DFT results

When Rh4La4Ge3 [C2/c, monoclinic] is calculated with DFT (r2SCAN), the plasma energy is 1.80 eV, the v_F,rms is 2.56 ×10⁵ m/s, the interconnect figure of merit ρλ is 41.2 ×10⁻¹⁶ Ω m², the minimum plasma frequency is 1.64 eV, the max. plasma freq. is 1.95 eV and the resistivity × MFP along the best axis is 36.0 ×10⁻¹⁶ Ω m².